First-principles data

## rock salt rubidium bromide (No. 225)
PBE results
calculated E_g (direct): 4.188 eV
measured: band gap 7.7 eV (single crystal)

## cadmium germanium phosphide chalcopyrite
an optimally tuned hybrid (PBE-based) results
short-range HFX fraction α_SR (tuned): 19.5 %
Wannier function spread (tuning orbital): 3.83 Å²

## orthorhombic La1 O1 S1 (No. 64)
r²SCAN+rVV10 results
density: 5.36 g/cm^3
formation energy with respect to competing phases: -1 meV per atom
cohesive energy E_c: 6.33 eV per atom

## rhombohedral zinc germanium nitride (No. 166), biaxial ε_∥ = -2.4%, (0001) plane
PBEsol results
lowest q = 0 optical phonon frequency ν_opt (minus sign if imaginary): 102.4 cm-1
orientation-averaged phonon thermal conductivity at 300 K: 9.533 W/mK
lattice thermal conductivity κ_⊥ (normal to c) at 300 K: 11.69 W/mK
lattice thermal conductivity in the c direction at 300 K: 5.228 W/mK
Tr(κ_L)/3 at 300 K with zero isotopic mass variance: 9.798 W/mK

## tetragonal Al4 Pt1 (No. 139)
r²SCAN results
elastic constant C33: 224.1 GPa
elastic constant C44: 57.25 GPa
unscreened plasma energy averaged over polarisation directions: 7.396 eV
basal-plane Drude plasma energy ħω_p: 8.113 eV
(ρλ)_avg over directions: 9.908 10⁻¹⁶ Ω m²
basal-plane ρλ: 8.247 10⁻¹⁶ Ω m²

## trigonal Ac1 Th2 (No. 164)
r²SCAN results
V/N: 36 Å³ per atom

## tetragonal Al3 B1 N2 P2 (No. 115), uniaxial [001] strain of +0.8%
LDA results
V/N: 13 Å³ per atom

## orthorhombic carbon (No. 69), 2D sheet, 2L
LDA results
cleaving energy: 0.1 J/m^2